| Crystal | Symmetry | Method | Result |
|---|---|---|---|
| hexagonal Sr2CuGa3 | No. 187 | GGA-PBEsol | cell volume 143.4 Å³; number of atoms in the cell 6; volume per atom 23.90 Å³ |
| LuGe2NbO8 | I-4 | HSE06 | cell volume (24 atoms) 249.2 Å³ |
| monoclinic Ta2CuAgAl2 | No. 12 | MACE-MPA-0 (machine-learned potential) | cell volume (Z = 2) 184.7 Å³ |
| tetragonal Ca2PdAuN | No. 123 | r²SCAN | cell volume (Z = 1) 95.20 Å³; volume per atom 19.04 Å³ |